Calculated properties

Task: estimate the r²SCAN+rVV10 result for Y$_{3}$AsSe$_{6}$ (Cmc2$_{1}$).
Answer: calculated electronic band gap 1.23 eV

Task: estimate the HSE06 result for Pd$_{2}$Tl$_{2}$O$_{7}$ (Fd$\bar{3}$m).
Answer: calculated electronic band gap 2.55 eV